NpAu₂Ge₂ (C2/m) / DFT-r2SCAN / unit cell volume (10 atoms): 205.0 Å³
ScHfRuNi (F4̄3m) / DFT-r2SCAN / cell volume: 259.0 Å³ / number of atoms in the cell: 16 / volume per atom: 16.19 Å³
Al4Sb3As (P-43m) / DFT-PBEsol / unit cell volume: 221.1 Å³ / number of formula units Z: 1
Mg₂ZnCd₃Se₄Te₂ (Cm) / MACE-MPA-0 (machine-learned potential) / unit cell volume: 722.6 Å³ / number of atoms in the cell: 24 / volume per atom: 30.11 Å³